Calculated properties

Compound & Space group & Functional & Result & experiment \\
\hline
monoclinic K3RhCl6 & P21/c & r2SCAN+rVV10 & density 2.68 g/cm^3; energy relative to the most stable decomposition products 29 meV per atom; cohesive energy (E$_{coh}$) 3.40 eV atom⁻¹ & - \\
Heusler TiMnCo$_{2}$ & - & DFT (r2SCAN) & density 7.33 g/cm^3; energy relative to the most stable decomposition products -27 meV per atom; cohesive energy (E$_{coh}$) 4.72 eV atom⁻¹; electronic density of states at the Fermi level N(E$_{F}$) 0.36 per eV per atom & - \\
orthorhombic Be$_{2}$NiSiS$_{4}$ & Pmn2$_{1}$, No. 31 & DFT (PBE) & density 3.13 g/cm^3; energy relative to the most stable decomposition products 195 meV per atom; cohesive energy (E$_{coh}$) 4.26 eV atom⁻¹ & - \\
orthorhombic TaWB & Cmcm, No. 63 & DFT (r2SCAN) & density 16.23 g/cm^3; energy relative to the most stable decomposition products 21 meV per atom; cohesive energy (E$_{coh}$) 7.96 eV atom⁻¹; electronic density of states at the Fermi level N(E$_{F}$) 0.29 per eV per atom & - \\
tetragonal Zn$_{2}$NCl & I$\bar{4}$2d, No. 122 & DFT (r2SCAN) & density 4.56 g/cm^3; energy relative to the most stable decomposition products 14 meV per atom; cohesive energy (E$_{coh}$) 2.89 eV atom⁻¹ & - \\
tetragonal Li2PrPb6 & I4/mmm & DFT (r2SCAN) & density 9.35 g/cm^3; energy relative to the most stable decomposition products 114 meV per atom; electronic density of states at the Fermi level N(E$_{F}$) 0.55 per eV per atom & - \\
cubic PaHfTc$_{2}$ & Fm$\bar{3}$m, No. 225 & r2SCAN+rVV10 & density 13.58 g/cm^3; cohesive energy (E$_{coh}$) 7.09 eV atom⁻¹; electronic density of states at the Fermi level N(E$_{F}$) 0.63 per eV per atom & - \\
rhombohedral CuZn$_{3}$Te$_{3}$Br & R3m, No. 160 & r2SCAN+rVV10 & density 5.53 g/cm^3; cohesive energy (E$_{coh}$) 2.73 eV atom⁻¹ & - \\
hexagonal CsTaTe3 & P63/mmc & DFT (r2SCAN) & density 6.20 g/cm^3; energy relative to the most stable decomposition products -68 meV per atom; electronic density of states at the Fermi level N(E$_{F}$) 0.351 per eV per atom & - \\
orthorhombic K$_{3}$FeO$_{4}$ & Fmm2, No. 42 & r2SCAN+U & density 2.87 g/cm^3; energy relative to the most stable decomposition products 35 meV per atom & - \\
rhombohedral NaBiS$_{2}$ & R$\bar{3}$m, No. 166 & DFT (PBE) & density 5.02 g/cm^3; energy relative to the most stable decomposition products -101 meV per atom; cohesive energy (E$_{coh}$) 3.19 eV atom⁻¹ & - \\
rhombohedral NaTaN$_{2}$ & R$\bar{3}$m, No. 166 & DFT (r2SCAN) & density 8.11 g/cm^3; energy relative to the most stable decomposition products -171 meV per atom; cohesive energy (E$_{coh}$) 5.76 eV atom⁻¹ & - \\
Ga3BAs4 & P-43m & DFT (PBEsol) & density 5.352 g/cm^3; mean NN distance 2.257 Å; lattice parameter a 5.443 Å; avg. distance from Ga to its 4 NNs 2.433 Å; avg. distance from B to its 4 NNs 2.151 Å & - \\
SrScCl5 & P21/c & DFT (r2SCAN) & density 2.66 g/cm^3; energy relative to the most stable decomposition products 27 meV per atom; cohesive energy (E$_{coh}$) 4.35 eV atom⁻¹ & - \\
orthorhombic Li$_{2}$NiF$_{4}$ & Imma, No. 74 & DFT (r2SCAN) & density 3.50 g/cm^3; energy relative to the most stable decomposition products 6 meV per atom; cohesive energy (E$_{coh}$) 4.39 eV atom⁻¹ & Li2NiF4 (inverse spinel, Fd-3m): density 3.44 g/cm³ \\
orthorhombic CaZnGa & Imm2, No. 44 & DFT (r2SCAN) & density 4.69 g/cm^3; energy relative to the most stable decomposition products -11 meV per atom; cohesive energy (E$_{coh}$) 2.62 eV atom⁻¹; electronic density of states at the Fermi level N(E$_{F}$) 0.32 per eV per atom & - \\
Ti2Cu5In & R-3m & DFT (r2SCAN) & density 7.98 g/cm^3; cohesive energy (E$_{coh}$) 4.02 eV atom⁻¹; electronic density of states at the Fermi level N(E$_{F}$) 0.44 per eV per atom & - \\
hexagonal KCdP & P$\bar{6}$m2, No. 187 & DFT (r2SCAN) & density 3.58 g/cm^3; energy relative to the most stable decomposition products 18 meV per atom; cohesive energy (E$_{coh}$) 2.23 eV atom⁻¹ & - \\
cubic Tl$_{2}$SiF$_{6}$ & - & DFT (PBE) & density 5.58 g/cm^3; energy relative to the most stable decomposition products -49 meV per atom; cohesive energy (E$_{coh}$) 4.37 eV atom⁻¹ & density 5.72 g/cm³ \\
orthorhombic WFeP & Pnma, No. 62 & DFT (r2SCAN) & density 12.61 g/cm^3; energy relative to the most stable decomposition products 25 meV per atom; cohesive energy (E$_{coh}$) 5.62 eV atom⁻¹; electronic density of states at the Fermi level N(E$_{F}$) 0.59 per eV per atom & - \\
monoclinic Y$_{2}$TcSi$_{2}$ & C2/m, No. 12 & DFT (r2SCAN) & density 5.47 g/cm^3; cohesive energy (E$_{coh}$) 5.57 eV atom⁻¹; electronic density of states at the Fermi level N(E$_{F}$) 0.464 per eV per atom & - \\
tetragonal CoSbO$_{4}$ & P$\bar{4}$2$_{1}$m, No. 113 & r2SCAN+U & density 6.27 g/cm^3; energy relative to the most stable decomposition products 32 meV per atom & - \\
orthorhombic MnCoB$_{2}$ & Pmc2$_{1}$, No. 26 & DFT (r2SCAN) & density 7.01 g/cm^3; cohesive energy (E$_{coh}$) 5.40 eV atom⁻¹; electronic density of states at the Fermi level N(E$_{F}$) 0.393 per eV per atom & - \\
orthorhombic KCrVF$_{6}$ & Cmc2$_{1}$, No. 36 & r2SCAN+U & density 3.14 g/cm^3; energy relative to the most stable decomposition products 58 meV per atom & - \\
tetragonal ZrAu$_{2}$ & I4/mmm, No. 139 & DFT (r2SCAN) & density 14.31 g/cm^3; cohesive energy (E$_{coh}$) 4.82 eV atom⁻¹; electronic density of states at the Fermi level N(E$_{F}$) 0.338 per eV per atom & - \\
Ruddlesden–Popper Sr3Ti2O7 & I4/mmm & DFT (r2SCAN) & density 5.05 g/cm^3; energy relative to the most stable decomposition products -2 meV per atom; cohesive energy (E$_{coh}$) 6.27 eV atom⁻¹ & - \\
ZnBeB2O5 & P-1 & r2SCAN+rVV10 & density 3.46 g/cm^3; cohesive energy (E$_{coh}$) 6.02 eV atom⁻¹ & - \\
tetragonal LaPt$_{3}$B & P4mm, No. 99 & DFT (r2SCAN) & density 14.55 g/cm^3; energy relative to the most stable decomposition products -46 meV per atom; cohesive energy (E$_{coh}$) 6.41 eV atom⁻¹; electronic density of states at the Fermi level N(E$_{F}$) 0.11 per eV per atom & - \\
orthorhombic NaVO$_{3}$ & Pnma, No. 62 & DFT (PBE) & density 2.75 g/cm^3; energy relative to the most stable decomposition products 18 meV per atom; cohesive energy (E$_{coh}$) 5.48 eV atom⁻¹ & density 2.877 g/cm³ (β, metamunirite, synthetic, specific gravity) \\
rhombohedral CrTi(BO$_{3}$)$_{2}$ & R$\bar{3}$, No. 148 & r2SCAN+U & density 3.98 g/cm^3; energy relative to the most stable decomposition products -2 meV per atom & - \\
Cu4GeS4 & P21/c & r2SCAN+rVV10 & density 4.91 g/cm^3; energy relative to the most stable decomposition products 62 meV per atom; cohesive energy (E$_{coh}$) 3.98 eV atom⁻¹ & density 4.789 g/cm³ (monoclinic, single crystal, from X-ray cell) \\
tetragonal FePd$_{2}$Cd & I4/mmm, No. 139 & DFT (r2SCAN) & density 10.27 g/cm^3; energy relative to the most stable decomposition products 85 meV per atom; cohesive energy (E$_{coh}$) 3.69 eV atom⁻¹; electronic density of states at the Fermi level N(E$_{F}$) 0.56 per eV per atom & - \\